Simulation summary

According to r²SCAN+U, Li2CdFeF6 (P1, #1) has an energy offset to the valence-band maximum of the other spin channel of 1.84 eV.